CaRh2O4 (calcium rhodium oxide) [Pnma, orthorhombic]; DFT-r2SCAN; isochoric heat capacity CV at T = 50 K: 11.2 J/(mol K); isochoric heat capacity CV at T = 100 K: 44.1 J/(mol K); isochoric heat capacity CV at T = 200 K: 100.1 J/(mol K); isochoric heat capacity CV at T = 298 K: 130.9 J/(mol K); isochoric heat capacity CV at T = 600 K: 161.7 J/(mol K); isochoric heat capacity CV at T = 1000 K: 169.4 J/(mol K)